Calculated properties

[LDA] LaHg2 (space group P6/mmm): unit cell volume = 73.59 Å³, number of atoms in the cell = 3
[SevenNet-0 (machine-learned potential)] RbTiOSe (space group Pmm2) (remark: doubtful: it relaxed to a cell whose proportions differ from the given one's by over 8%): unit cell volume = 103.1 Å³, number of formula units Z = 1, volume per atom = 25.77 Å³
[r²SCAN+rVV10] SrEuH2I2 (space group P4mm): unit cell volume = 151.6 Å³, number of formula units Z = 1
[r²SCAN+rVV10] V2Mo2O11 (space group C2): unit cell volume (30 atoms) = 395.7 Å³
[rMS-RPBEl] Ca2Pd2Al4SiGe (space group Amm2): unit cell volume = 382.3 Å³, number of formula units Z = 2
[r2SCAN] SrCaMoAgO6 (space group Cm): unit cell volume = 267.6 Å³, number of formula units Z = 2, volume per atom = 13.38 Å³
[CHGNet 0.3.0 (machine-learned potential)] SrAl4 (space group I4/mmm): unit cell volume (Z = 2) = 223.5 Å³
[PBEsol] FeCdSb2S2 (space group Pm): unit cell volume = 122.7 Å³, number of formula units Z = 1, volume per atom = 20.45 Å³